According to r²SCAN+rVV10, SbSiSe3 in R-3 (at 300 K) has a κ$_{lat}$ of 1.7 W/mK, a monoisotopic lattice thermal conductivity of 1.8 W/mK, a phonon thermal conductivity for a grain size of 100 nm of 1.3 W/mK, a lattice thermal diffusivity (D$_{lat}$) of 1.2 mm²/s, a constant-volume volumetric heat capacity ρc_v of 1.45 MJ/(m³ K) and a heat-capacity-weighted phonon–phonon linewidth in per cent of frequency of 4.0. At the r²SCAN+U level, SrLaMo$_2$O$_8$ in I$\bar{4}$ (at 600 K) shows a κ$_{lat}$ of 1.8 W/mK, a monoisotopic lattice thermal conductivity of 1.8 W/mK, a phonon thermal conductivity for a grain size of 100 nm of 1.6 W/mK, a lattice thermal diffusivity (D$_{lat}$) of 0.68 mm²/s, a constant-volume volumetric heat capacity ρc_v of 2.66 MJ/(m³ K) and a heat-capacity-weighted phonon–phonon linewidth in per cent of frequency of 5.0. At the r²SCAN+rVV10 level, MnPSe$_4$ in C2/m (at 300 K) (remark: metallic, and in good metals electrons carry most of the heat; the lattice part leaves out scattering by electrons, so may be too high) shows an a-axis phonon thermal conductivity κ$_{ph}$ of 1.8 W/mK, a lattice thermal conductivity κ$_l$ in the b direction of 12 W/mK and a lattice thermal conductivity along the c axis of 15 W/mK. At the r²SCAN level, PbFCl-type HoSF (at 600 K) shows a κ$_{lat}$ of 2.5 W/mK, a monoisotopic lattice thermal conductivity of 2.5 W/mK, a phonon thermal conductivity for a grain size of 100 nm of 2.1 W/mK, a lattice thermal diffusivity (D$_{lat}$) of 0.98 mm²/s, a constant-volume volumetric heat capacity ρc_v of 2.55 MJ/(m³ K) and a heat-capacity-weighted phonon–phonon linewidth in per cent of frequency of 5.6.